Computed values

With DFT-HSE06, we obtain for the C interstitial in amorphous lanthanum-oxygen (40 at.% La and 60 at.% O) (remark: this method missed its lab check; a learned potential made the glass) a 1σ site-to-site variation in the vertical trap level above E_V, charge state change +3 to +4 of 0.21 eV, a 1σ site-to-site variation in the vertical trap level above E_V, charge state change +1 to +2 of 0.14 eV, a 1σ site-to-site variation in the vertical trap level above E_V, charge state change +1 to 0 of 0.07 eV, a 1σ site-to-site variation in the vertical trap level above E_V, charge state change 0 to +1 of 0.78 eV, a 1σ site-to-site variation in the vertical trap level above E_V, charge state change 0 to -1 of 0.19 eV and a 1σ site-to-site variation in the vertical trap level above E_V, charge state change -1 to 0 of 0.19 eV. Calculations on substitutional Lu on the Zr site in amorphous zirconium-oxygen (33.3 at.% Zr and 66.7 at.% O) with DFT-HSE06 (remark: this method missed its lab check; a learned potential made the glass; only 2 of 6 sites gave a value) yield a 1σ site-to-site variation in the vertical trap level above E_V, charge state change -1 to 0 of 0.03 eV. With DFT-HSE06, we obtain for substitutional Mg on the Si site in amorphous silicon-oxygen (33.3 at.% Si and 66.7 at.% O) (remark: this method missed its lab check; a learned potential made the glass; HSE06 spreads holes too much in silica; often inside a band) a 1σ site-to-site variation in the vertical trap level above E_V, charge state change 0 to -1 of 0.18 eV.